DFT-r2SCAN run on InGa3NAs3 in Pm finished: cell volume = 165.0 Å³, number of formula units Z = 1, volume per atom = 20.62 Å³
DFT-PBEsol run on Ni7Co in R-3m finished: cell volume V (hexagonal axes, Z = 3) = 251.8 Å³, volume per atom = 10.49 Å³
r²SCAN+rVV10 run on Ti2ZnN in Cmcm finished: unit cell volume = 199.8 Å³, number of formula units Z = 4
PBE+U run on MnO in Pmn21 finished: conventional cell volume (20 atoms) = 290.6 Å³, volume per atom = 14.53 Å³